First-principles data

Bi1 O6 Sc1 Te1 (P-31c), ion: O, by: vacancy, directions: 1 by r2SCAN (on a learned potential's structures, which DFT didn't relax again where its forces were small, with any size correction from that potential's own relaxations) -> migration energy for vacancy-mediated O diffusion along the most favorable pathway 1.75 eV